{"formula": "TiNbMoAl (110)", "sg": "#99", "case": "9.2 Å thick layer", "xc": "v2-sregTM", "density of states within about 0.2 eV of the Fermi level [states/eV per atom]": 0.844}
{"formula": "Ho5Pt2Te2", "sg": "Cmcm", "case": "temperature: 300", "xc": "Boltzmann equation in r2SCAN", "remark": "without scattering by electrons; metallic, and in good metals electrons carry most of the heat; the lattice part leaves out scattering by electrons, so may be too high", "mean lattice thermal conductivity at 300 K by the Boltzmann equation in r2SCAN [W/(m K)]": 0.50, "lattice thermal conductivity in its worst direction at 300 K by the Boltzmann equation in r2SCAN [W/(m K)]": 0.41, "ratio of the best direction's lattice thermal conductivity to the worst's at 300 K by the Boltzmann equation in r2SCAN": 1.51}
{"formula": "I41md NbAs(101) on Pbcn AlTaO4(010)", "xc": "r2SCAN+rVV10", "shortest distance across [Å]": 2.20, "interface dipole [eV]": 0.593}
{"formula": "InGa6AsSb6", "sg": "P1", "case": "neutral Ga vacancy (site 3 of 6), 42-atom cell", "xc": "r²SCAN", "remark": "doubtful: the moment doesn't fit the electron count, so bands are partly filled on this k-mesh", "net spin moment of the cell [μB]": 0.778, "largest spin moment on one atom [μB]": 0.146}
{"formula": "Fr2NaAlSb2", "sg": "#72", "case": "Sb-121 Moessbauer spectrometry", "xc": "r2SCAN+rVV10", "isomer shift against InSb (Sb) [mm/s]": 0.87, "quadrupole coupling (Sb) [mm/s]": 5.96, "field gradient Vzz (Sb) [×10²¹ V/m²]": -13.6, "field gradient's asymmetry (Sb)": 0.35}
{"formula": "AlGe5", "sg": "#51", "case": "treated as non-magnetic", "xc": "r²SCAN", "energy of formation [eV/atom]": 0.05}
{"formula": "RbPrSe2", "sg": "#166", "case": "pressure: 1.5 GPa", "xc": "r²SCAN", "spin polarisation near the Fermi level [%]": 100}
{"formula": "MnV2S3", "sg": "R-3c", "xc": "PBEsol+DMFT at 600 K", "magnetic ions' share of the states at the poorer edge of the gap by DMFT, taken as 0 if there is no gap or a wide band sets it [%]": 67}